Simulation summary

formula & space group & theory & result \\
\hline
orthorhombic Tm3Cu4Si4 & No. 71 & DFT (r2SCAN) & unit cell volume 354.0 Å³; number of formula units Z 2 \\
orthorhombic Sc2TeSe2 & No. 71 & r²SCAN+rVV10 & unit-cell volume 265.5 Å³; number of formula units Z 2 \\